We ran MACE-MPA-0 (machine-learned potential) on tetragonal TiZrSe4 [P-4m2, no. 115] and found that its unit cell volume is 136.3 Å³ and its number of formula units Z is 1. We ran HSEsol on orthorhombic Mn2WSi [Cmmm, no. 65] and found that its volume of the conventional unit cell is 92.60 Å³ and its number of atoms in the cell is 8. When Cs2AuAlH6 [Cm] is calculated with r²SCAN, the cell volume is 418.9 Å³ and the number of formula units Z is 2. We ran r²SCAN on AuCu3-type Pt3Y and found that its unit cell volume (Z = 1) is 68.80 Å³ and its volume per atom is 17.20 Å³.